* PdNiAs in No. 189: HSE06 unit cell volume 121.7 Å³, number of formula units Z 3
* SrHgO2 in R-3m: r2SCAN unit cell volume (hexagonal axes, 12 atoms) 242.6 Å³